{"compound": "IrRuBaO6", "space_group": "P312, trigonal", "system": "300 K", "method": "DFT-r2SCAN", "κph ∥ a [W/mK]": 6.6, "κL,b [W/mK]": 6.6, "lattice thermal conductivity κl in the c direction [W/mK]": 2.6}
{"compound": "Cd2KRbP2", "space_group": "P-3m1, trigonal", "method": "r²SCAN+rVV10", "Rb c-axis RMS displacement at 298 K [Å]": 0.129, "root mean square atomic displacement (Rb, ⊥ c, 298 K) [Å]": 0.145, "K c-axis RMS displacement at 298 K [Å]": 0.129, "root mean square atomic displacement (K, ⊥ c, 298 K) [Å]": 0.142, "Cd c-axis RMS displacement at 298 K [Å]": 0.125, "root mean square atomic displacement (Cd, ⊥ c, 298 K) [Å]": 0.106}
{"compound": "beta-Ga2O3", "system": "defect pair of a chlorine atom occupying an oxygen lattice site and a carbon atom occupying an oxygen lattice site", "method": "DFT-HSE06", "remark": "C_O–Cl_O(+5) may not be converged; the host may rearrange around C_O–Cl_O(+5); C_O(+5) may not be converged", "Eb (Fermi level at the host's own trapped hole's level, > 0 is attractive) [eV]": -1.34}
{"compound": "TiSHI", "space_group": "R3m, rhombohedral", "method": "DFT-r2SCAN", "average electron effective mass [mₑ]": 1.25}
{"compound": "Au2Sc6CO", "space_group": "Fm-3m, cubic", "method": "DFT-r2SCAN", "imaginary dielectric function ε2 (interband only) at 0.5 eV": 42, "imaginary dielectric function ε2 (interband only) at 0.75 eV": 16, "imaginary dielectric function ε2 (interband only) at 1 eV": 15, "imaginary dielectric function ε2 (interband only) at 1.25 eV": 13, "imaginary dielectric function ε2 (interband only) at 1.5 eV": 11, "imaginary dielectric function ε2 (interband only) at 2 eV": 17}
{"compound": "Mn4Bi2O17", "space_group": "P-1, triclinic", "method": "DFT-HSE06", "theoretical smallest direct band-gap energy Eg,dir [eV]": 2.27, "theoretical Eg^SOC [eV]": 2.19}
{"compound": "GaAl3N4", "space_group": "P-43m", "method": "DFT-r2SCAN", "nitrogen electric field gradient (EFG) asymmetry parameter": 0.00, "abs(CQ) for N [MHz]": 0.896, "highest NQR transition frequency for N [MHz]": 0.672}
{"compound": "FeZnCa2Si4O12", "space_group": "C2, monoclinic", "method": "r²SCAN+U", "O 2p orbital occupancy per atom": 5.2, "barycentre of the filled part of the O 2p band referenced to the valence band edge Ev [eV]": -5.00}
{"compound": "Sr5Si3/Si (110), with interfacial Te", "method": "DFT-r2SCAN", "specific interface energy γi [J m-2]": -0.08}
{"compound": "Ga2Ag2GeO6", "space_group": "C2/m, monoclinic", "system": "pressure: 12 GPa", "method": "DFT-HSE06", "theoretical energy gap [eV]": 2.62}
{"compound": "NiB4", "space_group": "R-3m, rhombohedral", "method": "DFT-PBEsol", "lowest q = 0 optical phonon frequency ν_opt (minus sign if imaginary) [cm-1]": 291.2}
{"compound": "La4Sr3O9", "space_group": "R3, rhombohedral", "method": "DD-RSH-CAM", "theoretical energy gap [eV]": 6.01}
{"compound": "stannite CdCu2SiTe4", "system": "p-type conduction", "method": "HSE06 + spin-orbit coupling", "S at carrier concentration 1e+18 cm⁻³ and T = 900 K [μV K⁻¹]": 592, "S at carrier concentration 1e+19 cm⁻³ and T = 900 K [μV K⁻¹]": 403, "S at carrier concentration 1e+20 cm⁻³ and T = 900 K [μV K⁻¹]": 218, "S at carrier concentration 1e+21 cm⁻³ and T = 900 K [μV K⁻¹]": 92}
{"compound": "C6H2N6O2", "space_group": "P21/c, monoclinic", "method": "r²SCAN+rVV10", "elastic modulus c11 [GPa]": 57.4, "elastic modulus c12 [GPa]": 35.4, "elastic modulus c13 [GPa]": 18.9, "elastic modulus c22 [GPa]": 35.8, "elastic modulus c23 [GPa]": 15.0, "elastic modulus c33 [GPa]": 27.4}
{"compound": "Ir2Sr13", "space_group": "P-1, triclinic", "method": "DFT-r2SCAN", "E_hull [meV atom⁻¹]": 11, "atomization energy per atom [eV atom⁻¹]": 2.64, "D_calc [g/cm3]": 3.45, "formation energy with SOC [eV atom⁻¹]": -0.119}
{"compound": "Be5Fe", "space_group": "F-43m", "system": "+1.5% uniaxial strain along [001]", "method": "TM", "volume [Å³/atom]": 8.2}
{"compound": "La2SiP", "space_group": "Cmcm, orthorhombic", "method": "TASK", "theoretical energy gap [eV]": 0.00}
{"compound": "alpha-CdCs2I4", "method": "r²SCAN+rVV10", "shear elastic modulus [GPa]": 4.1, "modulus of elasticity in tension [GPa]": 10.9, "transverse contraction ratio": 0.33, "D_calc [g/cm3]": 4.43, "bulk modulus [GPa]": 10.2, "AU": 4.4}
{"compound": "Sn2Cd2SbP3", "space_group": "C2, monoclinic", "system": "antisite tin on the cadmium sublattice", "method": "r²SCAN+rVV10 with HSE06 band edges", "remark": "further charges may be stable", "unpaired-spin count for q = +2": 0.00, "unpaired-spin count for q = +1": 1, "unpaired-spin count for q = 0": 0.00}
{"compound": "Ba2B4Se13", "space_group": "P21/c, monoclinic", "system": "boron monovacancy, crystallographic site 4e, x/a = 0.48, y/b = 0.73, z/c = 0.4", "method": "r²SCAN with HSE06 band edges", "remark": "further charges may be stable", "ZPL of the conduction-band-to-defect transition (initial charge state 0) [eV]": 1.19, "reorganisation energy λ for electron capture by a centre of charge 0 [eV]": 0.76, "⟨ħω⟩ (e⁻ capture, initial q = 0) [meV]": 17, "classical barrier for nonradiative electron capture in the 0 charge state [eV]": 0.06}
{"compound": "Cu4ZnHgSn2Se6Te2", "space_group": "Cm", "method": "DFT-r2SCAN", "theoretical energy gap [eV]": 0.00}
{"compound": "Cs2CdSnSe4", "space_group": "I-42m", "method": "r²SCAN+rVV10", "m* of holes parallel to the (001) plane [mₑ]": 1.1, "m*h,∥c [mₑ]": 1.2}
{"compound": "Sn2Ir2TiHfLi2", "space_group": "P-4m2, tetragonal", "method": "r²SCAN shifted to the HSE06 gap", "theoretical blueshift of the absorption onset from the bandgap [eV]": 0.41, "photon energy at which the direct absorption coefficient reaches 10 μm⁻¹ [eV]": 2.33, "α at 589 nm (direct transitions only) [per μm]": 0.060, "ideal PCE at 0.5 μm absorber thickness (direct transitions only) [%]": 15.2}
{"compound": "TaLi2O3", "space_group": "C2/m, monoclinic", "system": "n-type conduction", "method": "r²SCAN + spin-orbit coupling", "remark": "The undoped crystal's own electrons and holes change the coefficient by 10 μV/K or more up to 10¹⁸ per cm³ at 600 K and up to 10²⁰ at 900 K, and the second set's often at heavier doping and lower temperature too. Those values hang on the gap, and on giving electrons and holes the same relaxation time. r2SCAN usually makes a gap too narrow. HSE06 gives these bands a gap of 1.46 eV", "largest ratio of power factor to scattering time at 300 K [×10¹⁰ W/(m K² s)]": 11, "largest ratio of power factor to scattering time at 600 K [×10¹⁰ W/(m K² s)]": 22, "largest ratio of power factor to scattering time at 900 K [×10¹⁰ W/(m K² s)]": 28}